First-principles data

With PBE+U, we obtain for monoclinic F4 Hg1 Ni1 (P21/c, monoclinic) a magnetic moment of 0.00 μB per formula unit. Calculations on monoclinic Ca5 O6 V1 (C2/m, monoclinic) with MVS (remark: not the ground state) yield a net moment per formula unit of 3.00 μB. With DFT (r2SCAN), we obtain for orthorhombic Co2 Mg4 Ni1 Rh1 Sb4 (I222, orthorhombic) (remark: another spin order may be lower) a total spin moment of 3.07 μB per formula unit. With DFT (PBE), we obtain for monoclinic Li2 Mo4 O13 (C2, monoclinic) a net magnetic moment of 0.00 μB/formula unit. With DFT (r2SCAN), we obtain for MnGaGe (P4/nmm) (remark: other calculations of this phase find no net moment) a total spin moment of 3.08 μB/formula unit. Calculations on Rb2Mn3ZrF12 (R-3m) with DFT (r2SCAN) (remark: another spin order may be lower) yield a magnetic moment per formula unit of 5.00 μB. Calculations on rhombohedral N1 Sc2 (R-3m, rhombohedral) with DFT (PBEsol) yield a total spin moment of 0.00 μB per formula unit. With DFT (r2SCAN), we obtain for orthorhombic Ba1 Nb5 O16 V1 (Amm2, orthorhombic) a magnetic moment of 0.00 μB/formula unit. With hybrid DFT (HSE06), we obtain for cubic Cs2 Sb1 Te3 Tl1 (P213, cubic) a magnetic moment of 0.00 μB per formula unit. With DFT (r2SCAN), we obtain for trigonal C2 Mg2 Ti1 Zr3 (P3m1, trigonal) a net magnetisation of 0.39 μB per formula unit. Calculations on Bi2GeWO8 (I-4) with DFT (r2SCAN) yield a total magnetic moment of 0.00 μB/formula unit. With DFT (r2SCAN), we obtain for tetragonal Be3 Pd2 Rh1 (P4/mmm, tetragonal) a magnetic moment of 0.00 μB/formula unit. With r²SCAN+rVV10, we obtain for trigonal Al1 Ba1 H1 Si1 (P3m1, trigonal) a magnetic moment of 0.00 μB/formula unit. Calculations on tetragonal Hf1 Lu1 N2 (I41/amd, tetragonal) with DFT (r2SCAN) yield a total spin moment of 0.00 μB/formula unit. With hybrid DFT (HSE06), we obtain for hexagonal Ir1 Ni5 (P-62m, hexagonal) a total spin moment per formula unit of 4.76 μB. Calculations on tetragonal Bi4 Hg3 Na2 Pb1 (P4/mmm, tetragonal) with r²SCAN+rVV10 yield a total spin moment of 0.00 μB/formula unit. With DFT (r2SCAN), we obtain for orthorhombic Co2 Ga3 Tm1 (Cmcm, orthorhombic) (remark: 4f moments left out) a magnetic moment of 0.00 μB/formula unit. Calculations on Na2FeSnO4 (P2/m) with r²SCAN+U yield a magnetic moment per formula unit of 0.00 μB. Calculations on Mn3CrO8 (C2/m) with r²SCAN+U yield a magnetic moment of 5.00 μB/formula unit. Calculations on orthorhombic Ir1 Si1 U1 (Pnma, orthorhombic) with DFT (r2SCAN) yield a magnetic moment of 0.00 μB/formula unit. Calculations on monoclinic Cu5 V1 (P2/m, monoclinic) with DFT (PBEsol) (remark: another spin order may be lower) yield a net moment of 2.18 μB/formula unit. Calculations on Fe4NiGe2 (R-3m) with DFT (r2SCAN) yield a total magnetic moment of 10.3 μB per formula unit. With r²SCAN+D4, we obtain for monoclinic Cl1 N3 S4 (P21/m, monoclinic) a magnetic moment of 0.00 μB per formula unit. Calculations on triclinic Ge2 Pt1 Rb6 S8 (P-1, triclinic) with rev-vdW-DF2 yield a net magnetisation of 0.00 μB per formula unit. Calculations on tetragonal Ag2 Au1 Cu1 I4 (I-4, tetragonal) with r²SCAN+rVV10 yield a magnetic moment of 0.00 μB/formula unit. With DFT (PBEsol), we obtain for tetragonal In1 Mn1 Ni2 (P4/mmm, tetragonal) (remark: another spin order may be lower) a net magnetic moment of 4.16 μB per formula unit. With DFT (r2SCAN), we obtain for monoclinic Cd1 Mg1 O4 V1 (Cm, monoclinic) (remark: another spin order may be lower) a net moment of 1.00 μB/formula unit. Calculations on monoclinic Eu1 F7 Sn1 (P21, monoclinic) with hybrid DFT (HSE06) yield a total magnetic moment per formula unit of 6.00 μB. Calculations on BaGaSiH (P3m1) with DFT (r2SCAN) yield a total magnetic moment per formula unit of 0.00 μB. With r²SCAN+rVV10, we obtain for monoclinic Ga4 O7 Sr1 (C2/c, monoclinic) a net magnetic moment of 0.00 μB/formula unit. With DFT (PBEsol), we obtain for orthorhombic Al2 Ba3 Ge3 (Cmcm, orthorhombic) a net magnetisation per formula unit of 0.00 Bohr magnetons. With DFT (PBEsol), we obtain for hexagonal Ca1 Co2 Li9 (P6/mmm, hexagonal) (remark: another spin order may be lower) a magnetic moment of 2.92 μB per formula unit.